PET-OMAD-S (machine-learned potential) predicts that tetragonal In4SrBa3N4 in I4mm, #107 has a conventional cell volume of 543.2 Å³ and a number of formula units Z of 2.
r2SCAN gives rhombohedral TiCuNS in R-3m, #166 a conventional cell volume (hexagonal axes) of 306.6 Å³ and a number of atoms in the cell of 24.